{"formula": "CrFe5", "sg": "C2/m", "xc": "r2SCAN", "formation enthalpy [eV atom⁻¹]": 0.05}
{"formula": "Mo2TaTi", "sg": "Fm-3m", "xc": "r2SCAN", "formation enthalpy [eV atom⁻¹]": -0.10}
{"formula": "PdCrO2", "sg": "R-3m", "xc": "r²SCAN+U", "formation enthalpy [eV atom⁻¹]": -1.67}
{"formula": "Ga3Tb", "sg": "P6_3/mmc", "xc": "r2SCAN", "formation enthalpy [eV atom⁻¹]": -0.60}
{"formula": "Hg4ZnSSeTe3", "sg": "Cm", "xc": "r²SCAN+D4", "formation enthalpy [eV atom⁻¹]": -0.29}
{"formula": "MgRh3Al2", "sg": "P-3m1", "xc": "r2SCAN", "formation enthalpy [eV atom⁻¹]": -1.01}
{"formula": "In2Cu2Pd2TiHf", "sg": "P-4m2", "xc": "r2SCAN", "formation enthalpy [eV atom⁻¹]": -0.44}
{"formula": "Mo2HfO5", "sg": "Pm-3n", "xc": "r2SCAN", "formation enthalpy [eV atom⁻¹]": -2.45}
{"formula": "PtBa3O4", "sg": "Cmm2", "xc": "HSEsol", "formation enthalpy [eV atom⁻¹]": -2.21}
{"formula": "NiRhHf2", "sg": "P4/mmm", "xc": "PBEsol", "formation enthalpy [eV atom⁻¹]": -0.61}
{"formula": "powellite (calcium molybdenum oxide)", "case": "non-spin-polarized", "xc": "r2SCAN", "formation enthalpy [eV atom⁻¹]": -2.75, "experiment": "CaMoO4 (I41/a): formation enthalpy = -1541.4 kJ/mol (single crystal, 298 K)"}
{"formula": "Mg3Sc2O6", "sg": "R3m", "xc": "r2SCAN", "formation enthalpy [eV atom⁻¹]": -3.29}